{"formula": "Nb6InSn", "sg": "Pm-3, No. 200", "xc": "DFT (r2SCAN)", "bulk modulus B [GPa]": 166}
{"formula": "Zr2CSn", "sg": "R-3m", "xc": "MACE-MPA-0 (machine-learned potential)", "bulk modulus B [GPa]": 123}
{"formula": "CsNaSe", "sg": "P4/nmm, No. 129", "xc": "r²SCAN+rVV10", "bulk modulus B [GPa]": 22}
{"formula": "Ba2CaIn2Bi4", "sg": "C2/m, No. 12", "xc": "r²SCAN+rVV10", "bulk modulus B [GPa]": 31}
{"formula": "La3P2S", "sg": "Immm, No. 71", "xc": "r²SCAN+rVV10", "bulk modulus B [GPa]": 82}
{"formula": "Sc3Ni4Si4", "sg": "Immm, No. 71", "xc": "DFT (r2SCAN)", "bulk modulus B [GPa]": 151}
{"formula": "Sr2VO4Cl", "sg": "Pbcm", "xc": "DFT (r2SCAN)", "bulk modulus B [GPa]": 55}
{"formula": "Y8GaP3Se4", "sg": "R-3m", "xc": "DFT (r2SCAN)", "bulk modulus B [GPa]": 79}
{"formula": "CsPtTl4", "sg": "Pmma, No. 51", "xc": "DFT (r2SCAN)", "bulk modulus B [GPa]": 22}
{"formula": "LaMg9Zn3", "sg": "C2/m, No. 12", "xc": "DFT (r2SCAN)", "bulk modulus B [GPa]": 48}
{"formula": "inverse trirutile Mn2TeO6", "sg": "P21/c", "xc": "DFT (r2SCAN)", "bulk modulus B [GPa]": 191}
{"formula": "KBaHgAs", "sg": "F-43m, No. 216", "xc": "r²SCAN+rVV10", "bulk modulus B [GPa]": 31}